DFT results

At the r2SCAN level, Ba2RhO4 (I4/mmm) shows a plasma frequency ω_p of 2.60 eV, a r.m.s. Fermi speed of 3.14 ×10⁵ m/s, a resistivity–mean free path product (ρλ) of 25.6 ×10⁻¹⁶ Ω m², a minimum unscreened plasma frequency of 0.27 eV, a max. plasma freq. of 3.18 eV and a product of resistivity and electron mean free path along the most favourable axis of 17.2 ×10⁻¹⁶ Ω m².

According to r2SCAN, Ni2Pt2Cu (Immm) has a plasma frequency ω_p of 5.47 eV, a r.m.s. Fermi speed of 4.43 ×10⁵ m/s, a resistivity–mean free path product (ρλ) of 8.78 ×10⁻¹⁶ Ω m², a minimum unscreened plasma frequency of 4.49 eV, a max. plasma freq. of 6.50 eV and a product of resistivity and electron mean free path along the most favourable axis of 6.43 ×10⁻¹⁶ Ω m².

At the r2SCAN level, Pa7Tl (Fm-3m) shows a plasma frequency ω_p of 4.35 eV, a r.m.s. Fermi speed of 3.25 ×10⁵ m/s and a resistivity–mean free path product (ρλ) of 9.45 ×10⁻¹⁶ Ω m².

According to r2SCAN, Hf4MnNiP2 (Pm) has a plasma frequency ω_p of 2.49 eV, a r.m.s. Fermi speed of 3.16 ×10⁵ m/s, a resistivity–mean free path product (ρλ) of 26.7 ×10⁻¹⁶ Ω m², a minimum unscreened plasma frequency of 1.71 eV, a max. plasma freq. of 3.19 eV and a product of resistivity and electron mean free path along the most favourable axis of 17.1 ×10⁻¹⁶ Ω m².

At the r2SCAN level, Zr2O (P312) shows a plasma frequency ω_p of 2.11 eV, a r.m.s. Fermi speed of 2.54 ×10⁵ m/s, a resistivity–mean free path product (ρλ) of 32.8 ×10⁻¹⁶ Ω m², a minimum unscreened plasma frequency of 1.36 eV, a max. plasma freq. of 3.10 eV and a product of resistivity and electron mean free path along the most favourable axis of 16.8 ×10⁻¹⁶ Ω m².

According to r2SCAN, HoRh3C (Pm-3m) has a plasma frequency ω_p of 1.96 eV, a r.m.s. Fermi speed of 4.80 ×10⁵ m/s and a resistivity–mean free path product (ρλ) of 72.7 ×10⁻¹⁶ Ω m².

According to r2SCAN, ZrIrAl5 (P4/mmm) has a plasma frequency ω_p of 5.35 eV, a r.m.s. Fermi speed of 7.71 ×10⁵ m/s, a resistivity–mean free path product (ρλ) of 13.8 ×10⁻¹⁶ Ω m², a minimum unscreened plasma frequency of 4.39 eV, a max. plasma freq. of 5.77 eV and a product of resistivity and electron mean free path along the most favourable axis of 11.9 ×10⁻¹⁶ Ω m².

According to r2SCAN+rVV10, TiTaSe4 (P2/m) has a plasma frequency ω_p of 3.45 eV, a r.m.s. Fermi speed of 5.32 ×10⁵ m/s, a resistivity–mean free path product (ρλ) of 22.5 ×10⁻¹⁶ Ω m², a minimum unscreened plasma frequency of 1.09 eV, a max. plasma freq. of 4.37 eV and a product of resistivity and electron mean free path along the most favourable axis of 14.3 ×10⁻¹⁶ Ω m².

According to r2SCAN, Pd3SnSb (Cm) has a plasma frequency ω_p of 4.82 eV, a r.m.s. Fermi speed of 6.83 ×10⁵ m/s, a resistivity–mean free path product (ρλ) of 15.1 ×10⁻¹⁶ Ω m², a minimum unscreened plasma frequency of 3.92 eV, a max. plasma freq. of 5.34 eV and a product of resistivity and electron mean free path along the most favourable axis of 13.1 ×10⁻¹⁶ Ω m².

According to r2SCAN, CaRhPd2Ga4 (R-3m) has a plasma frequency ω_p of 4.92 eV, a r.m.s. Fermi speed of 6.09 ×10⁵ m/s, a resistivity–mean free path product (ρλ) of 13.5 ×10⁻¹⁶ Ω m², a minimum unscreened plasma frequency of 3.03 eV, a max. plasma freq. of 5.63 eV and a product of resistivity and electron mean free path along the most favourable axis of 10.8 ×10⁻¹⁶ Ω m².

At the r2SCAN level, TaVMo6 (Cmmm) shows a plasma frequency ω_p of 6.77 eV, a r.m.s. Fermi speed of 7.90 ×10⁵ m/s, a resistivity–mean free path product (ρλ) of 9.00 ×10⁻¹⁶ Ω m², a minimum unscreened plasma frequency of 6.59 eV, a max. plasma freq. of 6.96 eV and a product of resistivity and electron mean free path along the most favourable axis of 8.76 ×10⁻¹⁶ Ω m².

At the r2SCAN level, YCo2Ga3 (Cmcm) shows a plasma frequency ω_p of 2.74 eV, a r.m.s. Fermi speed of 2.94 ×10⁵ m/s, a resistivity–mean free path product (ρλ) of 20.3 ×10⁻¹⁶ Ω m², a minimum unscreened plasma frequency of 2.63 eV, a max. plasma freq. of 2.83 eV and a product of resistivity and electron mean free path along the most favourable axis of 17.6 ×10⁻¹⁶ Ω m².

At the r2SCAN level, NbCuGeSi (P4/nmm) shows a plasma frequency ω_p of 2.17 eV, a r.m.s. Fermi speed of 3.55 ×10⁵ m/s, a resistivity–mean free path product (ρλ) of 43.4 ×10⁻¹⁶ Ω m², a minimum unscreened plasma frequency of 2.03 eV, a max. plasma freq. of 2.42 eV and a product of resistivity and electron mean free path along the most favourable axis of 39.1 ×10⁻¹⁶ Ω m².

According to r2SCAN, Sc6As2PS3 (C2/m) has a plasma frequency ω_p of 4.41 eV, a r.m.s. Fermi speed of 6.17 ×10⁵ m/s, a resistivity–mean free path product (ρλ) of 16.3 ×10⁻¹⁶ Ω m², a minimum unscreened plasma frequency of 4.06 eV, a max. plasma freq. of 4.76 eV and a product of resistivity and electron mean free path along the most favourable axis of 14.4 ×10⁻¹⁶ Ω m².

At the r2SCAN level, Y4SnGeN2 (P-6m2) shows a plasma frequency ω_p of 3.69 eV, a r.m.s. Fermi speed of 6.21 ×10⁵ m/s, a resistivity–mean free path product (ρλ) of 23.6 ×10⁻¹⁶ Ω m², a minimum unscreened plasma frequency of 1.26 eV, a max. plasma freq. of 4.43 eV and a product of resistivity and electron mean free path along the most favourable axis of 16.6 ×10⁻¹⁶ Ω m².

At the r2SCAN level, SmRh6Ge4 (P-6m2) shows a plasma frequency ω_p of 3.13 eV, a r.m.s. Fermi speed of 4.10 ×10⁵ m/s, a resistivity–mean free path product (ρλ) of 22.7 ×10⁻¹⁶ Ω m², a minimum unscreened plasma frequency of 2.89 eV, a max. plasma freq. of 3.55 eV and a product of resistivity and electron mean free path along the most favourable axis of 18.5 ×10⁻¹⁶ Ω m².

According to r2SCAN, MgAl (I4_1/a) has a plasma frequency ω_p of 4.85 eV, a r.m.s. Fermi speed of 6.99 ×10⁵ m/s, a resistivity–mean free path product (ρλ) of 15.8 ×10⁻¹⁶ Ω m², a minimum unscreened plasma frequency of 4.24 eV, a max. plasma freq. of 5.13 eV and a product of resistivity and electron mean free path along the most favourable axis of 14.5 ×10⁻¹⁶ Ω m².

According to r2SCAN, Ca2Pt4Ga3Bi (P-4m2) has a plasma frequency ω_p of 3.82 eV, a r.m.s. Fermi speed of 5.63 ×10⁵ m/s, a resistivity–mean free path product (ρλ) of 20.6 ×10⁻¹⁶ Ω m², a minimum unscreened plasma frequency of 3.24 eV, a max. plasma freq. of 4.08 eV and a product of resistivity and electron mean free path along the most favourable axis of 17.4 ×10⁻¹⁶ Ω m².

At the r2SCAN level, Hf2Pd3Pt3 (Pmmm) shows a plasma frequency ω_p of 2.41 eV, a r.m.s. Fermi speed of 6.29 ×10⁵ m/s, a resistivity–mean free path product (ρλ) of 61.0 ×10⁻¹⁶ Ω m², a minimum unscreened plasma frequency of 2.31 eV, a max. plasma freq. of 2.51 eV and a product of resistivity and electron mean free path along the most favourable axis of 58.3 ×10⁻¹⁶ Ω m².

According to r2SCAN, V5Mn4Pd (P4/mmm) has a plasma frequency ω_p of 4.21 eV, a r.m.s. Fermi speed of 3.48 ×10⁵ m/s, a resistivity–mean free path product (ρλ) of 11.7 ×10⁻¹⁶ Ω m², a minimum unscreened plasma frequency of 4.12 eV, a max. plasma freq. of 4.38 eV and a product of resistivity and electron mean free path along the most favourable axis of 10.9 ×10⁻¹⁶ Ω m².

According to r2SCAN, Sc4GaSnN (Cmcm) has a plasma frequency ω_p of 1.05 eV, a r.m.s. Fermi speed of 3.05 ×10⁵ m/s, a resistivity–mean free path product (ρλ) of 148 ×10⁻¹⁶ Ω m², a minimum unscreened plasma frequency of 0.87 eV, a max. plasma freq. of 1.32 eV and a product of resistivity and electron mean free path along the most favourable axis of 101 ×10⁻¹⁶ Ω m².

At the r2SCAN level, La2Zn2Al (Cmmm) shows a plasma frequency ω_p of 3.99 eV, a r.m.s. Fermi speed of 3.98 ×10⁵ m/s, a resistivity–mean free path product (ρλ) of 13.3 ×10⁻¹⁶ Ω m², a minimum unscreened plasma frequency of 3.60 eV, a max. plasma freq. of 4.60 eV and a product of resistivity and electron mean free path along the most favourable axis of 9.69 ×10⁻¹⁶ Ω m².

According to r2SCAN, MnRh3Zn4 (P4/mmm) has a plasma frequency ω_p of 4.78 eV, a r.m.s. Fermi speed of 5.81 ×10⁵ m/s, a resistivity–mean free path product (ρλ) of 13.4 ×10⁻¹⁶ Ω m², a minimum unscreened plasma frequency of 3.56 eV, a max. plasma freq. of 5.29 eV and a product of resistivity and electron mean free path along the most favourable axis of 10.8 ×10⁻¹⁶ Ω m².

According to r2SCAN, Rh2Zn2Si (P4/mbm) has a plasma frequency ω_p of 4.93 eV, a r.m.s. Fermi speed of 5.67 ×10⁵ m/s, a resistivity–mean free path product (ρλ) of 12.7 ×10⁻¹⁶ Ω m², a minimum unscreened plasma frequency of 3.77 eV, a max. plasma freq. of 6.67 eV and a product of resistivity and electron mean free path along the most favourable axis of 7.26 ×10⁻¹⁶ Ω m².

According to r2SCAN, La3Rh3Sn (Cmcm) has a plasma frequency ω_p of 2.91 eV, a r.m.s. Fermi speed of 2.99 ×10⁵ m/s, a resistivity–mean free path product (ρλ) of 19.5 ×10⁻¹⁶ Ω m², a minimum unscreened plasma frequency of 2.30 eV, a max. plasma freq. of 3.59 eV and a product of resistivity and electron mean free path along the most favourable axis of 14.3 ×10⁻¹⁶ Ω m².

According to r2SCAN, Ca2Cu2Au (C2/m) has a plasma frequency ω_p of 3.91 eV, a r.m.s. Fermi speed of 5.43 ×10⁵ m/s, a resistivity–mean free path product (ρλ) of 19.0 ×10⁻¹⁶ Ω m², a minimum unscreened plasma frequency of 3.42 eV, a max. plasma freq. of 4.21 eV and a product of resistivity and electron mean free path along the most favourable axis of 16.8 ×10⁻¹⁶ Ω m².

At the r2SCAN level, V4Re (R-3m) shows a plasma frequency ω_p of 5.52 eV, a r.m.s. Fermi speed of 3.75 ×10⁵ m/s, a resistivity–mean free path product (ρλ) of 6.85 ×10⁻¹⁶ Ω m², a minimum unscreened plasma frequency of 5.06 eV, a max. plasma freq. of 5.73 eV and a product of resistivity and electron mean free path along the most favourable axis of 6.31 ×10⁻¹⁶ Ω m².

At the r2SCAN level, GdRh4Cd (F-43m) shows a plasma frequency ω_p of 4.09 eV, a r.m.s. Fermi speed of 3.77 ×10⁵ m/s, a resistivity–mean free path product (ρλ) of 11.8 ×10⁻¹⁶ Ω m² and a transport spin polarization of -16 %.

At the r2SCAN level, CaYPt2 (P4/mmm) shows a plasma frequency ω_p of 6.15 eV, a r.m.s. Fermi speed of 8.77 ×10⁵ m/s, a resistivity–mean free path product (ρλ) of 11.8 ×10⁻¹⁶ Ω m², a minimum unscreened plasma frequency of 6.12 eV, a max. plasma freq. of 6.21 eV and a product of resistivity and electron mean free path along the most favourable axis of 11.4 ×10⁻¹⁶ Ω m².

At the r2SCAN level, Zr6MoIn (R-3) shows a plasma frequency ω_p of 2.54 eV, a r.m.s. Fermi speed of 2.39 ×10⁵ m/s, a resistivity–mean free path product (ρλ) of 19.6 ×10⁻¹⁶ Ω m², a minimum unscreened plasma frequency of 2.30 eV, a max. plasma freq. of 2.66 eV and a product of resistivity and electron mean free path along the most favourable axis of 18.7 ×10⁻¹⁶ Ω m².

According to r2SCAN, ZrNi4Ge2 (P4_2/mnm) has a plasma frequency ω_p of 3.03 eV, a r.m.s. Fermi speed of 2.52 ×10⁵ m/s, a resistivity–mean free path product (ρλ) of 14.5 ×10⁻¹⁶ Ω m², a minimum unscreened plasma frequency of 2.89 eV, a max. plasma freq. of 3.30 eV and a product of resistivity and electron mean free path along the most favourable axis of 12.6 ×10⁻¹⁶ Ω m².

According to r2SCAN, La4Ce3YN8 (R-3m) has a plasma frequency ω_p of 2.68 eV, a r.m.s. Fermi speed of 3.08 ×10⁵ m/s, a resistivity–mean free path product (ρλ) of 28.5 ×10⁻¹⁶ Ω m², a minimum unscreened plasma frequency of 2.52 eV, a max. plasma freq. of 2.75 eV and a product of resistivity and electron mean free path along the most favourable axis of 26.9 ×10⁻¹⁶ Ω m².